formula & system & theory & heat-carrier mean free path (median) [nm] & median heat-carrier speed [km s⁻¹] & median τph (heat carriers) [ps] \\
\hline
r-boron nitride & T = 300 K & r²SCAN+rVV10 & 94 & 11 & 7.1 \\